First-principles data

According to r2SCAN, Rb2Pb(SeO3)2 [R-3m] has an in-plane (ab) hole effective mass of 2.4 m_0 and a c-axis hole effective mass of 14 m_0. At the HSE06 with spin–orbit coupling level, electron carriers in monoclinic TlPO3 [#14] shows a thermoelectric power (TEP) at 300 K with doping of 1e+18 per cubic centimetre of -494 uV/K, a thermoelectric power (TEP) at 300 K with doping of 1e+19 per cubic centimetre of -298 uV/K and a thermoelectric power (TEP) at 300 K with doping of 1e+20 per cubic centimetre of -122 uV/K. At the HSE06 level, orthorhombic CoIn2 [#70] (P = 5 GPa) shows an electronic DOS in a window of about ±0.4 eV centered on the Fermi energy of 0.434 states/eV per atom. According to r2SCAN, tetragonal Pt5InAs [#123] has a worst-axis ρ0λ of 48.3 ×10⁻¹⁶ Ω m².